## BiTaO4 (bismuth orthotantalate) [Pnna]
r²SCAN results
total spin moment: 0.00 μB per formula unit

## InGeS [R-3m]
r²SCAN+rVV10 results
magnetic moment per formula unit: 0.00 μB

## KCo2Se3 [Cmcm]
r²SCAN results
net moment per formula unit: 0.00 μB

## Ti2PoO6 [P-1]
r²SCANh results
magnetic moment per formula unit: 0.00 μB

## Mg2SiO4 (dimagnesium silicate) [R-3]
r²SCAN results
magnetic moment per formula unit: 0.00 μB

## Rb4CrS4 [P-421c]
GGA-PBE results
total magnetic moment per formula unit: 0.00 μB

## LaEuPo2 [P4/mmm]
HSEsol results
remark: another spin order may be lower
magnetic moment per formula unit: 7.04 μB

## FePtNi6 [P4/mmm]
LDA results
total magnetic moment: 6.54 μB/formula unit

## Cs2LiMgAsTe [P21/m]
r²SCAN+rVV10 results
total spin moment: 0.00 μB per formula unit

## Rh5CuZn4 [P4/mmm]
r²SCAN results
total spin moment: 1.03 μB/formula unit

## Cu2HgSiSe2S2 [C2]
r²SCAN+rVV10 results
magnetic moment: 0.00 μB/formula unit

## spinel Y2CdS4 [Fd-3m]
r²SCAN results
net magnetic moment: 0.00 μB per formula unit